{"compound": "ZrV5Ga2N2", "space_group": "Amm2", "method": "PET-MAD-S 1.6 (machine-learned potential)", "unit cell volume [Å³]": 250.6, "number of atoms in the cell": 20}
{"compound": "orthorhombic Be₂GeB₂O₇", "space_group": "Imm2", "method": "DFT-r2SCAN", "volume of the unit cell (Z = 2) [Å³]": 195.1, "volume per atom [Å³]": 8.130}
{"compound": "HfZr2Ti2O10", "space_group": "R3m", "method": "DFT-PBEsol", "unit-cell volume (hexagonal axes) [Å³]": 454.9, "number of formula units Z": 3}
{"compound": "A15 trimolybdenum silicide", "space_group": "Pm-3n", "method": "vdW-DF2", "volume of the unit cell (8 atoms) [Å³]": 125.4}
{"compound": "tetragonal AgZr₂", "space_group": "I4/mmm", "method": "DFT (LDA)", "volume of the conventional unit cell (6 atoms) [Å³]": 120.1, "volume per atom [Å³]": 20.01}
{"compound": "rhombohedral PuO", "space_group": "R-3m", "method": "DFT-PBEsol", "cell volume (hexagonal axes, Z = 3) [Å³]": 84.48}
{"compound": "monoclinic K₃BiCd₂O₆", "space_group": "C2/m", "method": "DFT-r2SCAN", "unit-cell volume (24 atoms) [Å³]": 366.0}
{"compound": "cubic Ga₃AlBi₄", "space_group": "P-43m", "method": "DFT-HSE06", "volume of the unit cell [Å³]": 256.8, "number of formula units Z": 1}